First-principles data

When tetragonal strontium magnesium hydride (SrMg2H6) (P4/mmm) (at p = 4 GPa) is calculated with HSE06 hybrid DFT, the lowest optical phonon frequency at Γ (imaginary shown as negative) is 174.6 1/cm.

We ran r2SCAN meta-GGA on triclinic potassium copper sulfide (KCu7S4) (P1) and found that its EFG Vzz (K) is 0.96 ×10²¹ V/m², its EFG asymmetry (K) is 0.46, its absolute value of eQV_zz/h at the potassium nucleus is 1.40 MHz and its position of the highest-frequency peak in the potassium NQR spectrum is 0.724 MHz.

We ran r2SCAN meta-GGA on Pa2O5 (C2/c) and found that its mean Bader basin volume V_Bader of Pa is 16.2 Å³ and its mean Bader basin volume V_Bader of O is 16.6 Å³.

We ran r²SCAN+rVV10 on cubic barium iridium antimonide (BaIrSb) (P213) and found that its L* value is 77, its CIE 1976 a* coordinate is -6, its CIE 1976 b* coordinate is 3 and its CIE 1976 a,b chroma is 7.

When σ-phase tungsten (spin-paired calculation) is calculated with r2SCAN meta-GGA, the calculated density is 18.86 g/cc, the cohesive energy of the solid is 7.76 eV atom⁻¹ and the electronic density of states at the Fermi level N(EF) is 0.611 per eV per atom. Experimentally, W (Im-3m) has a density of 19.4 g/cm³ (wire) and a cohesive energy of 8.9 eV per atom (0 K).

We ran r2SCAN meta-GGA on orthorhombic calcium metaplumbate (Pnma) (remark: has imaginary modes) and found that its frequency of the highest phonon mode is 623 1/cm and its highest LO phonon frequency at Γ is 623 1/cm.

We ran r2SCAN meta-GGA on cubic intermetallic TiCoCuGa (F-43m) and found that its Curie–Weiss temperature is -258 K and its magnon band width is 141 meV.

We ran r²SCAN+U on cobaltomenite (CoSeO3·2H2O) and found that its electron effective mass for density of states calculations is 31 m0, its effective density of states in the conduction band at 300 K is 4.2e+21 cm⁻³, its energy difference from the first conduction band to the next with the same spin is 0.00 eV, its mh* is 18 m0, its hole density-of-states effective mass is 9.2 m0 and its effective density of states in the valence band at 300 K is 7e+20 cm⁻³.

When the (10-11) facet of rhombohedral barium lutetium oxide (Ba3Lu4O9) (R3) (terminated by 2 O, with Ba beneath, from the bulk band edges) is calculated with r2SCAN meta-GGA, the surface ionization energy is 5.5 eV.

We ran r²SCAN+rVV10 on P42/mnm CrO2(101) on Pmmn Cu3Al(100) and found that its separation work is 2.88 J/m², its shortest nearest-neighbour distance across the interface is 1.81 Å and its contact potential difference V_CPD is 0.988 eV.

When non-crystalline silicon aluminum barium oxynitride (Si0.82Al0.1Ba0.08O0.431N0.959) is calculated with r²SCAN+rVV10 (remark: a learned potential made the glass), the vibrational specific heat (harmonic, T = 500 K) is 0.822 J/g·K and the vibrational specific heat (harmonic, T = 600 K) is 0.878 J/g·K.

When tetragonal yttrium manganese cobalt silicide (YMnCoSi2) (I-4m2) is calculated with r2SCAN meta-GGA, the per-atom electron population of the occupied Y(4d) states is 2.3, the centre of gravity of the occupied Y 4d states with respect to the Fermi energy is -2.91 eV, the per-atom electron population of the occupied Mn(3d) states is 5.8, the centre of gravity of the occupied Mn 3d states with respect to the Fermi energy is -2.93 eV, the per-atom electron population of the occupied Co(3d) states is 8.0 and the centre of gravity of the occupied Co 3d states with respect to the Fermi energy is -1.97 eV.